Simulation summary

## tetragonal Mn₂AgGeTe₄ (space group I4̄2m)
r²SCAN+rVV10 results
Ge 4p orbital occupancy per atom: 2.2
Te 5s orbital occupancy per atom: 1.8
occupied Te 5s band center relative to the Fermi level: -11.76 eV
Te 5p orbital occupancy per atom: 4.7
occupied Te 5p band center relative to the Fermi level: -3.18 eV

## trigonal Zr₂LuN (space group P3̄m1)
DFT-r2SCAN results
cell volume per atom: 19.0 A^3/atom

## VCrP (space group P-62m)
DFT-HSE06 results
remark: doubtful: it includes the strain energy of another functional's geometry
ΔEf: -0.44 eV atom⁻¹

## monoclinic Sn₂CdCaSe₄ (space group P2/m), point defect Vac_{Ca}, in the growth regime where the defect forms most readily
r²SCAN+rVV10 with HSE06 band edges results
formation energy at the VBM for charge state 0: 0.23 eV
formation energy at the VBM for charge state -1: 0.23 eV
formation energy at the VBM for charge state -2: 0.23 eV

## monoclinic IrZr₂P (space group P2₁/m)
DFT-r2SCAN results
remark: metallic, and in good metals electrons carry most of the heat
Pugh's ratio B/G: 2.19
vl: 5.37 km s⁻¹
shear sound velocity: 2.86 km s⁻¹
average sound velocity: 3.20 km s⁻¹
ΘD: 362 K
glass limit of κ_lat: 0.89 W/m-K

## InNbO4 (space group P2/c), In 3d5/2 core level
DFT-HSE06 results
binding energy EB (E_VBM = 0): 439.09 eV

## rhombohedral Mg₃LaSb₃ (space group R3̄)
r²SCAN+rVV10 and r²SCAN results
electron polaron coupling constant α: 0.812
Eb (electron polaron): 19 meV
hole Fröhlich parameter αh: 0.581
binding energy E_pol of a hole polaron: 14 meV
m* (hole polaron): 0.35 m_e
effective longitudinal optical phonon frequency: 23 meV

## Hf3Co2 (space group C2/m)
DFT-r2SCAN results
net spin magnetic moment including spin–orbit interaction: 0.27 μB per formula unit

## monoclinic AuAsSe (space group Cm), 300 K
r²SCAN+rVV10 results
remark: metallic, and in good metals electrons carry most of the heat; the lattice part leaves out scattering by electrons, so may be too high
κL ∥ a (within one 100 nm grain): 1.1 W/m-K
κL ∥ b (within one 100 nm grain): 13 W/m-K
single-grain lattice thermal conductivity κl (c axis, 100 nm grain): 5.0 W/m-K

## tetragonal Zn₈Cu (space group I4/mmm)
DFT-r2SCAN results
spectral extent of optical hyperbolicity: 0.00 eV
average interband contribution to Im(ε) in the 800–2500 nm range: 46

## rhombohedral CrBiF₆ (space group R3̄)
GW (G0W0 from r²SCAN) results
calculated smallest direct gap: 5.62 eV
VBM splitting between the two spin channels: 1.83 eV
CBM splitting between the two spin channels: 1.17 eV
quasiparticle renormalization factor Z at the VBM: 0.74
quasi-particle pole strength at the conduction band bottom: 0.76

## orthorhombic CuRuZr₄ (space group Cmmm), (100) in-plane biaxial strain of -0.5%
DFT-r2SCAN results
lowest optical phonon frequency at Γ (imaginary shown as negative): 96.64 1/cm

## Y2Co(SO4)2(TeO3)2 (space group P-1), (001) surface, ending in Y over O, from the bulk band edges
r²SCAN+U results
valence band maximum below the vacuum level: 7.00 eV

## orthorhombic CuNi (space group Pmmn)
DFT-r2SCAN results
stiffness matrix element C44: 44.1 GPa
stiffness matrix element C55: 70.1 GPa
stiffness matrix element C66: 61.8 GPa

## monoclinic PdHg₂Rb₂Br₈ (space group C2/m)
r²SCAN+rVV10 results
stiffness matrix element C11: 39.8 GPa
stiffness matrix element C12: 10.2 GPa
stiffness matrix element C13: 11.3 GPa
stiffness matrix element C22: 29.4 GPa
stiffness matrix element C23: 8.3 GPa
stiffness matrix element C33: 26.1 GPa

## tetragonal Pd₂CaP₂ (space group P4/nmm)
DFT-r2SCAN results
EFG tensor eigenvalue Vzz for Ca: 0.25 ×10²¹ V/m²
asymmetry parameter of the electric field gradient at Ca: 0.00
Ca quadrupolar coupling magnitude: 0.252 MHz
position of the highest-frequency peak in the calcium NQR spectrum: 0.054 MHz